First-principles data

Within r²SCAN, Al2 Mg1 P4 Si1 (I-4) is found to have a cell volume V of 330.2 Å³ and a number of formula units Z of 2.